WB (C2/c), Pt substituting for W, 1 in 14 | HSE12s | density of states within about 0.4 eV of the Fermi energy 0.297 states/eV per atom
monoclinic Nb2Pd intermetallic (C2/m, No. 12) | N12 | density of states within about 0.4 eV of the Fermi energy 0.796 states/eV per atom
monoclinic Mg4In4Ga intermetallic (Cm, No. 8) | DFT (r2SCAN) | density of states within about 0.4 eV of the Fermi energy 0.384 states/eV per atom
ScPt6Zn (P4/mmm), Ag substituting for Zn, 1 in 4 | r2SCAN+SOC | density of states within about 0.4 eV of the Fermi energy 0.712 states/eV per atom
monoclinic TaMo3Ge7Si (Pm, No. 6) | r2SCAN+SOC | density of states within about 0.4 eV of the Fermi energy 0.223 states/eV per atom
TaNb2Si3C6 (P3m1) | LDA (VWN) | density of states within about 0.4 eV of the Fermi energy 0.327 states/eV per atom
orthorhombic Ni2MnFe intermetallic (Pmm2, No. 25) | hybrid DFT (HSE06) | density of states within about 0.4 eV of the Fermi energy 0.378 states/eV per atom | spin polarisation near the Fermi level -39.98 % | maximum spin magnetic moment on a single atom 3.756 Bohr magnetons
CuAu-I-type PtMn, (110) plane strained biaxially by +2.25% | WC | density of states within about 0.4 eV of the Fermi energy 0.502 states/eV per atom | maximum spin magnetic moment on a single atom 3.672 Bohr magnetons [measured: unstrained PtMn (tetragonal, P4/mmm): ordered moment = 4.3 μB (for Mn, 290 K)]
cubic MoNi5 intermetallic (F-43m, No. 216) | DFT (PBEsol) | density of states within about 0.4 eV of the Fermi energy 0.996 states/eV per atom | Voigt–Reuss–Hill shear modulus 118.5 GPa | Young's modulus (Voigt–Reuss–Hill average) 307.3 GPa | elastic constant C11 389.1 GPa | elastic constant C12 182.7 GPa | elastic constant C44 130.1 GPa
orthorhombic zirconium indium nitride (Zr3InN) (Cmcm, No. 63) | optB88-vdW | density of states within about 0.4 eV of the Fermi energy 0.616 states/eV per atom
trigonal TaNbS2Te2 (P3m1, No. 156) | r2SCAN+rVV10 | density of states within about 0.4 eV of the Fermi energy 0.720 states/eV per atom
rhombohedral palladium silver tin antimonide (Pd3AgSn2Sb6) (R-3, No. 148) | DFT (r2SCAN) | density of states within about 0.4 eV of the Fermi energy 0.477 states/eV per atom